Q: What does r²SCAN give for Y3Sc2S7 (C2/m)?
A: The ε2 at 0.5 eV excluding the intraband (Drude) term is 4.2, the ε2 at 0.75 eV excluding the intraband (Drude) term is 3.8, the ε2 at 1 eV excluding the intraband (Drude) term is 4.5, the ε2 at 1.25 eV excluding the intraband (Drude) term is 4.0, the ε2 at 1.5 eV excluding the intraband (Drude) term is 2.6 and the ε2 at 2 eV excluding the intraband (Drude) term is 0.50.

Q: What does r²SCAN give for Hf3NiCu2 (Cmmm)?
A: The ε2 at 0.5 eV excluding the intraband (Drude) term is 77, the ε2 at 0.75 eV excluding the intraband (Drude) term is 42, the ε2 at 1 eV excluding the intraband (Drude) term is 35, the ε2 at 1.25 eV excluding the intraband (Drude) term is 22, the ε2 at 1.5 eV excluding the intraband (Drude) term is 17 and the ε2 at 2 eV excluding the intraband (Drude) term is 14.

Q: What does r²SCAN give for CaRuBN (P4/nmm)?
A: The ε2 at 3 eV excluding the intraband (Drude) term is 8.7 and the ε2 at 5 eV excluding the intraband (Drude) term is 5.2.

Task: estimate the r²SCAN result for LaCuIn2 (I4/mmm).
Answer: ε2 at 3 eV excluding the intraband (Drude) term 8.4 and ε2 at 5 eV excluding the intraband (Drude) term 6.5

Q: What does r²SCAN give for Ti2MoRh (P4/mmm)?
A: The ε2 at 3 eV excluding the intraband (Drude) term is 19 and the ε2 at 5 eV excluding the intraband (Drude) term is 11.

Task: estimate the r²SCAN result for CaNiCu (Cm).
Answer: ε2 at 0.5 eV excluding the intraband (Drude) term 62, ε2 at 0.75 eV excluding the intraband (Drude) term 34, ε2 at 1 eV excluding the intraband (Drude) term 29, ε2 at 1.25 eV excluding the intraband (Drude) term 23, ε2 at 1.5 eV excluding the intraband (Drude) term 20 and ε2 at 2 eV excluding the intraband (Drude) term 15

Q: What does r²SCAN give for MnPd5Sn (P4/mmm)?
A: The ε2 at 0.5 eV excluding the intraband (Drude) term is 33, the ε2 at 0.75 eV excluding the intraband (Drude) term is 19, the ε2 at 1 eV excluding the intraband (Drude) term is 19, the ε2 at 1.25 eV excluding the intraband (Drude) term is 20, the ε2 at 1.5 eV excluding the intraband (Drude) term is 25 and the ε2 at 2 eV excluding the intraband (Drude) term is 24.

Task: estimate the r²SCAN result for D023 MnPd3 (I4/mmm).
Answer: ε2 at 0.5 eV excluding the intraband (Drude) term 71, ε2 at 0.75 eV excluding the intraband (Drude) term 62, ε2 at 1 eV excluding the intraband (Drude) term 50, ε2 at 1.25 eV excluding the intraband (Drude) term 41, ε2 at 1.5 eV excluding the intraband (Drude) term 27 and ε2 at 2 eV excluding the intraband (Drude) term 19